Pb5SSe4 (space group C2/m) / GFN1-xTB (tight binding) (remark: without LO-TO splitting) / highest phonon wavenumber at q = 0 (without LO–TO splitting) 248 cm^-1